First-principles data

Within PET-OMat-S (machine-learned potential), In4P2AsSb (space group Cm) is found to have a volume of the conventional unit cell of 474.3 Å³ and a number of formula units Z of 2. V2MoP12 (space group C2/c) was studied in DFT-PBE, where its cell volume equals 934.8 Å³ and its number of formula units Z equals 4. MgAg$_2$Ga (space group P4/mmm) was studied in DFT-r2SCAN, where its volume of the unit cell (4 atoms) equals 69.68 Å³. Within r2SCAN+D4, AlOCl (space group Pca2$_1$) is found to have a conventional cell volume of 222.6 Å³ and a number of formula units Z of 4. Within r2SCAN+rVV10, LiCaBi (space group P4/nmm) is found to have a unit cell volume (Z = 2) of 156.7 Å³. Within DFT-PBEsol, Cs2K3ClI4 (space group Immm) is found to have a unit cell volume of 917.1 Å³, a number of formula units Z of 2 and a volume per atom of 45.86 Å³. MnAu$_3$Ga (space group P2$_1$/m) was studied in DFT-PBEsol, where its unit cell volume (Z = 2) equals 160.2 Å³. Within MACE-MPA-0 (machine-learned potential), BeGeBi$_2$ (space group R3m) is found to have a volume of the conventional unit cell (hexagonal axes) of 341.0 Å³ and a number of formula units Z of 3. Ru$_2$CuAl (space group Pmm2) was studied in DFT-PBE, where its unit cell volume equals 54.32 Å³ and its number of formula units Z equals 1. RbZnCoH6 (space group P312) was studied in DFT-r2SCAN, where its cell volume equals 102.1 Å³ and its number of atoms in the cell equals 9. Within PET-OMat-S (machine-learned potential), SnPbSi3Ge5 (space group Cm) is found to have a unit cell volume of 507.2 Å³ and a number of atoms in the cell of 20. Within MACE-MPA-0 (machine-learned potential), RbCdHg$_3$As$_3$ (space group Pmm2) (remark: doubtful: it relaxed to a cell whose proportions differ from the given one's by over 8%) is found to have a unit cell volume (8 atoms) of 221.9 Å³.